DFT results

Hf3Zn5 (Cmcm), (010) surface | r2SCAN | electron work function 4.5 eV
BaCu9Ge4 (I4/mcm), (101) surface, ending in Ba over Cu2Ge | r2SCAN | electron work function 3.0 eV
(1 1 1)-oriented CN3Ta4 surface (#221), terminated by a half layer of Ta over CN3 | r2SCAN | electron work function 4.3 eV
(1 1 0)-oriented Cr3Si4 surface (#139), t_film = 8.5 Å | r2SCAN | electron work function 4.5 eV
(0001)-oriented Mg17Sr2 surface (#194), terminated by Mg over Sr2Mg6 | r2SCAN | electron work function 3.5 eV
Fe2Pd3CuAl6 (Immm), (101) surface | r2SCAN | electron work function 4.4 eV
(1 0 3)-oriented LuOs4Sn2Ta surface (#123) | r2SCAN | electron work function 4.2 eV
(1 0 1)-oriented AuCaGa6 surface (#123), terminated by Ga over Ga and Ga | r2SCAN | electron work function 4.4 eV
TiPtGe2 (Pmc21), (010) surface, 19.3 Å film | PBEsol | electron work function 4.9 eV
(0 0 1)-oriented As7Ca4Ir8 surface (#11), terminated by Ca over Ir | r2SCAN | electron work function 3.1 eV
(10-10)-oriented AuBi2Pd surface (#164), terminated by Bi over PdAu | r2SCAN | electron work function 4.3 eV
(01-12)-oriented LaNi9Y2 surface (#166), terminated by 3 Ni over Y | r2SCAN | electron work function 3.7 eV
(1 1 0)-oriented AgCu5Zn4 surface (#123), t_film = 8.3 Å | r2SCAN+rVV10 (remark: doubtful: the cells may differ in a second way, such as a distortion that only some of them made, so their differences needn't come from the stated change) | electron work function 4.6 eV
(11-20)-oriented S2SeY4 surface (#166), t_film = 7.7 Å | BEEF-vdW | electron work function 3.1 eV
(1 0 1)-oriented PbPdSr surface (#62) | r2SCAN | electron work function 2.6 eV
Sc4AgGaAl2 (R-3m), (10-11) surface, ending in Ag over Sc | r2SCAN | electron work function 3.7 eV